compound, symmetry, theory, main component Vzz of the EFG tensor at Ra [×10²¹ V/m²], main component Vzz of the EFG tensor at Sr [×10²¹ V/m²], main component Vzz of the EFG tensor at Zr [×10²¹ V/m²], main component Vzz of the EFG tensor at Sn [×10²¹ V/m²], main component Vzz of the EFG tensor at O [×10²¹ V/m²], O-site field-gradient asymmetry parameter
RaSrZrSnO6, F-43m, r²SCAN, 0.00, 0.00, 0.00, 0.00, 4.66, 0.51